DFT results

compound; space group; method; conventional cell volume (hexagonal axes) [Å³]; number of formula units Z
CuTcF6; R-3; SevenNet-0 (machine-learned potential); 340.7; 3